{"compound": "SnClF", "space_group": "Pnma", "method": "r²SCAN+rVV10", "density ρ [g/cm³]": 4.21, "energy relative to the most stable decomposition products [meV per atom]": 24, "E_coh [eV per atom]": 3.72}